{"compound": "calcium europium zirconium oxide Ca3EuZr4O12", "space_group": "Pm, No. 6", "system": "recoil-free γ-ray resonance absorption by europium-151", "method": "r2SCAN", "Eu isomer shift δ (vs. EuF3) [mm/s]": -11.1, "eQV_zz(Eu) [mm/s]": -12.81, "electric field gradient Vzz at Eu [×10²¹ V/m²]": -10.2, "ηQ(Eu)": 0.08}
{"compound": "europium iridium silicide EuIrSi3", "space_group": "I4mm, No. 107", "system": "recoil-free γ-ray resonance absorption by europium-151", "method": "r2SCAN", "Eu isomer shift δ (vs. EuF3) [mm/s]": -7.7, "eQV_zz(Eu) [mm/s]": 5.49, "electric field gradient Vzz at Eu [×10²¹ V/m²]": 4.37, "ηQ(Eu)": 0.00}
{"compound": "RbEuPO4", "space_group": "Pnma, No. 62", "system": "recoil-free γ-ray resonance absorption by europium-151", "method": "r2SCAN", "Eu isomer shift δ (vs. EuF3) [mm/s]": -15.1, "eQV_zz(Eu) [mm/s]": -15.09, "electric field gradient Vzz at Eu [×10²¹ V/m²]": -12.0, "ηQ(Eu)": 0.57}
{"compound": "europium nickel germanide EuNiGe3", "space_group": "I4mm, No. 107", "system": "recoil-free γ-ray resonance absorption by europium-151", "method": "r2SCAN", "Eu isomer shift δ (vs. EuF3) [mm/s]": -9.8, "eQV_zz(Eu) [mm/s]": 1.42, "electric field gradient Vzz at Eu [×10²¹ V/m²]": 1.13, "ηQ(Eu)": 0.00}